First-principles data

formula, symmetry, lab value, method, calculated band gap [eV]
monoclinic RhAs2, "P2_1/c, monoclinic", "optical gap 1.15 eV (powder, 298 K, diffuse reflectance)", HSE06, 0.75